First-principles data

formula, space group, functional, remark, result
AgFeS₂, "I-42d, no. 122", r²SCAN and HSE06, signs depend on the cell's orientation, e14 0.17 C m⁻²; e36 0.14 C m⁻²
BaCu(SeO₃)₂, "Pmn2₁, no. 31", r²SCAN and HSE06, signs depend on the cell's orientation, e15 0.08 C m⁻²; e24 -0.05 C m⁻²; e31 0.14 C m⁻²; e32 -0.25 C m⁻²; e33 -0.47 C m⁻²
Cu₂HgSiS₄, "Pmn2₁, no. 31", r2SCAN, signs depend on the cell's orientation, e15 0.35 C m⁻²; e24 0.13 C m⁻²; e31 0.20 C m⁻²; e32 0.30 C m⁻²; e33 -0.44 C m⁻²